First-principles data

formula, space group, case, method, remark, result
Ca4NF5, Immm, at 600 K, r2SCAN meta-GGA, -, lattice thermal conductivity (κl) along [100] 3.5 W m⁻¹ K⁻¹; κph ∥ b 2.0 W m⁻¹ K⁻¹; lattice part of the thermal conductivity along c 1.8 W m⁻¹ K⁻¹
Y2NiTiO6, P21/c, at 600 K, r²SCAN+U, -, κ_lat 2.9 W m⁻¹ K⁻¹; κL (isotopically pure) 2.9 W m⁻¹ K⁻¹; lattice contribution to the thermal conductivity with 100 nm grains 2.4 W m⁻¹ K⁻¹; phonon thermal diffusivity 0.83 mm²/s; CV per unit volume 3.44 MJ/(m³ K); heat-capacity-weighted anharmonic linewidth (% of frequency) 5.2
LiBaZr2F11, I4/m, at 300 K, r2SCAN meta-GGA, -, lattice thermal conductivity (κl) along [100] 2.4 W m⁻¹ K⁻¹; κph ∥ b 2.4 W m⁻¹ K⁻¹; lattice part of the thermal conductivity along c 1.4 W m⁻¹ K⁻¹
melilite-type Sr2MnSi2O7, -, at 300 K, r²SCAN+U, -, κ_lat 1.6 W m⁻¹ K⁻¹; κL (isotopically pure) 1.6 W m⁻¹ K⁻¹; lattice contribution to the thermal conductivity with 100 nm grains 1.3 W m⁻¹ K⁻¹; phonon thermal diffusivity 0.75 mm²/s; CV per unit volume 2.09 MJ/(m³ K); heat-capacity-weighted anharmonic linewidth (% of frequency) 4.7
Ca7SnN6, Ibam, at 300 K, r2SCAN meta-GGA, -, κ_lat 2.8 W m⁻¹ K⁻¹; κL (isotopically pure) 2.9 W m⁻¹ K⁻¹; lattice contribution to the thermal conductivity with 100 nm grains 2.3 W m⁻¹ K⁻¹; phonon thermal diffusivity 1.4 mm²/s; CV per unit volume 2.06 MJ/(m³ K); heat-capacity-weighted anharmonic linewidth (% of frequency) 3.2
PtSe4, P21/c, at 300 K, r²SCAN+rVV10, "metallic, and in good metals electrons carry most of the heat; the lattice part leaves out scattering by electrons, so may be too high", lattice thermal conductivity (κl) along [100] 1.3 W m⁻¹ K⁻¹; κph ∥ b 8.8 W m⁻¹ K⁻¹; lattice part of the thermal conductivity along c 6.2 W m⁻¹ K⁻¹
Ni2V2O7 (nickel(II) pyrovanadate), P21/c, at 600 K, r²SCAN+U, -, lattice thermal conductivity (κl) along [100] 3.8 W m⁻¹ K⁻¹; κph ∥ b 4.4 W m⁻¹ K⁻¹; lattice part of the thermal conductivity along c 4.2 W m⁻¹ K⁻¹
CaZnAsF, P4/nmm, at 300 K, r2SCAN meta-GGA, -, lattice thermal conductivity (κl) along [100] 4.4 W m⁻¹ K⁻¹; κph ∥ b 4.4 W m⁻¹ K⁻¹; lattice part of the thermal conductivity along c 2.2 W m⁻¹ K⁻¹
matlockite-type BaIF, P4/nmm, at 300 K, r²SCAN+rVV10, -, κ_lat 2.2 W m⁻¹ K⁻¹; κL (isotopically pure) 2.2 W m⁻¹ K⁻¹; lattice contribution to the thermal conductivity with 100 nm grains 1.8 W m⁻¹ K⁻¹; phonon thermal diffusivity 1.6 mm²/s; CV per unit volume 1.40 MJ/(m³ K); heat-capacity-weighted anharmonic linewidth (% of frequency) 2.8
NiGa2Se4, P-3m1, at 600 K, r²SCAN+rVV10, -, lattice thermal conductivity (κl) along [100] 6.8 W m⁻¹ K⁻¹; κph ∥ b 6.8 W m⁻¹ K⁻¹; lattice part of the thermal conductivity along c 0.83 W m⁻¹ K⁻¹
InGaO3, R-3, at 300 K, r2SCAN meta-GGA, -, lattice thermal conductivity (κl) along [100] 11 W m⁻¹ K⁻¹; κph ∥ b 11 W m⁻¹ K⁻¹; lattice part of the thermal conductivity along c 12 W m⁻¹ K⁻¹
Na3Mg2UTe6, C2/m, at 300 K, r²SCAN+rVV10, -, lattice thermal conductivity (κl) along [100] 1.2 W m⁻¹ K⁻¹; κph ∥ b 1.1 W m⁻¹ K⁻¹; lattice part of the thermal conductivity along c 0.91 W m⁻¹ K⁻¹